Computed values

HSE06 gives LaHo3S6 (space group P21/m) (remark: 4f levels left out) a calculated E_g^dir of 1.82 eV.
r2SCAN predicts that Al5N2P3 (space group R3m) has a formation energy per atom of -0.75 eV atom⁻¹.
r2SCAN predicts that Pt3Sb4Zr3 (space group I-43d) has an unsigned quadrupole coupling constant (QCC) of Sb of 199 MHz and a highest-frequency Sb NQR line of 59.6 MHz.
r2SCAN predicts that Ag5Sc6Sn (space group Immm) has a shear modulus G of 31.9 GPa, a Young's modulus E of 85.3 GPa, a Poisson ratio (ν) of 0.34, a crystal density of 6.30 g/cm³, a bulk modulus of elasticity of 86.3 GPa and an A_U of 1.9.
r2SCAN + SOC predicts that negative charge carriers (e⁻) in cubic antiperovskite BiCa3N (remark: The undoped crystal's own electrons and holes change the coefficient by 10 μV/K or more up to 10¹⁸ per cm³ at 600 K and up to 10¹⁹ at 900 K, and the second set's often at heavier doping and lower temperature too. Those values, of which some even have their sign reversed, hang on the gap, and on giving electrons and holes the same relaxation time. r2SCAN usually makes a gap too narrow. HSE06 gives these bands a gap of 0.63 eV) has a Seebeck coefficient (1e+18 cm⁻³ doping, 300 K) of -396 μV/K, a Seebeck coefficient (1e+19 cm⁻³ doping, 300 K) of -209 μV/K, a Seebeck coefficient (1e+20 cm⁻³ doping, 300 K) of -74 μV/K and a Seebeck coefficient (1e+21 cm⁻³ doping, 300 K) of -23 μV/K.
r2SCAN predicts that Al2N3Zr (space group R3m) has a formation energy per atom of -1.67 eV atom⁻¹.
r2SCAN gives CdMgSeTe (space group R3m) a thermal expansion contribution to the band gap temperature coefficient at 300 K of -0.03 meV/K, a band gap shift due to zero-point lattice expansion of -9 meV and an implicit (lattice dilation) shift of E_g at 300 K from its static-lattice value of -12 meV.
r2SCAN predicts that CoB (space group I41/amd) has an unsigned quadrupole coupling constant (QCC) of B of 0.092 MHz and a highest-frequency B NQR line of 0.049 MHz.
r2SCAN+rVV10 gives Ti2TeS3 (space group Pm) a DOS(E_F) (with SOC) of 0.24 per eV per atom.
EAM (force field) predicts that Ag7Co3 (space group C2/m) has a minimum optical phonon frequency ω_min at the Γ point (imaginary modes negative) of 61.35 cm^-1.
r2SCAN predicts that Au7Sc2Zn12 (space group P-3) has a mean atomic volume of 16.5 Å3/atom.
r2SCAN predicts that C26H18N4Ni (space group Cmc21) (P = 1.5 GPa) has a calculated minimum direct band gap of 1.413 eV.
r2SCAN predicts that CdMg6O8Zn (space group P4/mmm) (temperature: 600 K) has a median heat-carrier MFP of 26 nm, a median phonon group velocity (heat-carrying modes) of 4.5 km s⁻¹ and a median lifetime of heat-carrying phonons of 6.9 ps.
HSE06 gives anticotunnite cesium selenide a calculated VBM–CBM gap of 2.95 eV.
r2SCAN gives Cu3Pd2 (space group P4/mmm) a D(E_F) of 0.28 per eV per atom.
r2SCAN+rVV10 predicts that SrSn2Bi (space group P4/mmm) has an average QTAIM atomic volume of Sr of 19.1 Å3, an average QTAIM atomic volume of Sn of 31.6 Å3 and an average QTAIM atomic volume of Bi of 35.1 Å3.
HSE06 predicts that Cl on O's site in Ga3O3(PO4) (space group R3m) (site 9b at 0.21 0.79 0.77) has an ε(0/+) − E_v of 5.37 eV and an E_c − ε(0/+) of 0.06 eV.
r2SCAN gives Fe3MnSi8 (space group P4/mmm) (remark: metallic, and in good metals electrons carry most of the heat) a ratio of bulk modulus to shear modulus of 1.53, a longitudinal sound velocity of 8.47 km s⁻¹, a sound velocity v_T (shear mode) of 5.01 km s⁻¹, an average sound speed v_avg of 5.55 km s⁻¹, a Debye temperature θ_D of 714 K and a minimal lattice thermal conductivity (k_min) of 1.9 W/m·K.
r2SCAN predicts that BaMn2O8 (space group Fddd) has a mean phonon frequency ⟨ω⟩ for Ba atoms of 86 cm^-1, a mean phonon frequency ⟨ω⟩ for Mn atoms of 315 cm^-1 and a mean phonon frequency ⟨ω⟩ for O atoms of 450 cm^-1.
HSE06 gives Ga_Si–Mn_i in silicon a binding energy of the complex (positive means attraction) for Fermi level at the valence band maximum of 1.13 eV, a binding energy of the complex (positive means attraction) for Fermi level in the middle of the gap of 0.97 eV, a binding energy of the complex (positive means attraction) for Fermi level at the conduction band minimum of 0.47 eV and a binding energy of the complex (positive means attraction) for neutral pair from neutral constituents of 1.61 eV.
r2SCAN predicts that Ag5Au4Mg (space group P-1) has an unscreened plasma frequency of 7.51 eV, an rms band velocity at the Fermi level of 12.0 ×10⁵ m/s, a ρλ of 10.8 ×10⁻¹⁶ Ω m², a minimum plasma frequency of 7.09 eV, a highest plasma frequency ω_p in any direction of 7.86 eV and a resistivity–mean free path product along the best axis of 9.95 ×10⁻¹⁶ Ω m².
r2SCAN gives smirnite (Bi2O5Te) a crystal density of 7.75 g/cm³, an energy relative to competing phases of -25 meV atom⁻¹ and a crystal binding energy relative to isolated atoms of 3.90 eV atom⁻¹. As measured, it has a density of 7.78 g/cm³ (smirnite, specific gravity).
r2SCAN gives AlLaSr (space group Cmcm) a shear modulus G of 16.2 GPa, a Young's modulus E of 39.4 GPa, a Poisson ratio (ν) of 0.22, a crystal density of 3.61 g/cm³, a bulk modulus of elasticity of 22.2 GPa and an A_U of 0.55.
HSE06 gives Na3PaPu3Te8 (space group R-3m) a calculated E_g^dir of 1.93 eV.